Crystal; Symmetry; Functional; Mean distance from Al to its 6 nearest neighbours [Å]; Mean distance from Sc to its 6 nearest neighbours [Å]
monoclinic Ag3ScAl2O6; C2/m, #12; r2SCAN meta-GGA; 1.927; 2.104